Cd1 Hg2 S1 Te2 (C222, No. 21) by HISS → average volume per atom 28.0 Å3/atom
monoclinic Ga2O3, Be_Ga by hybrid DFT (HSE06) (remark: shallow levels aren't counted) → most positive stable net charge 1 e, lowest stable charge state q_min -1 e
Al1 Fe5 V4 (P4/mmm, No. 123) by DFT (r2SCAN) → heat of formation -0.11 eV per atom
Na3 O14 V5 (P-1, No. 2) by r2SCAN+rVV10 → theoretical density 3.38 g/cm3, formation energy ΔE_cp relative to the most competing phases 20 meV per atom, cohesive energy of the solid 5.60 eV per atom